DFT results

According to DFT-HSE06, Rh incorporated on the Si site (Rh_Si) in glassy Si3N4 (⟨…⟩ over sites) (remark: this method missed its lab check in oxides; a learned potential made the glass; often inside a band) has a vertical level above valence band (charge -2 to -3) of 4.02 eV and a vertical level below conduction band (charge -2 to -3) of 0.19 eV.
According to DFT-HSE06, a native N interstitial (N_i) in glassy silicon-nitrogen-oxygen (40 at.% Si, 40 at.% N and 20 at.% O) (⟨…⟩ over sites) (remark: this method missed its lab check in oxides; a learned potential made the glass; only 2 of 6 sites gave a value) has a vertical level above valence band (charge -1 to 0) of 0.30 eV and a vertical level below conduction band (charge -1 to 0) of 4.33 eV.
According to DFT-HSE06, N incorporated on the O site (N_O) in glassy silicon-oxygen (33.3 at.% Si and 66.7 at.% O) (⟨…⟩ over sites) (remark: this method missed its lab check; a learned potential made the glass; HSE06 spreads holes too much in silica) has a vertical level above valence band (charge +1 to 0) of 3.91 eV, a vertical level below conduction band (charge +1 to 0) of 3.58 eV, a vertical level above valence band (charge 0 to -1) of 5.24 eV, a vertical level below conduction band (charge 0 to -1) of 2.25 eV, a vertical level above valence band (charge -1 to 0) of 2.50 eV and a vertical level below conduction band (charge -1 to 0) of 4.99 eV.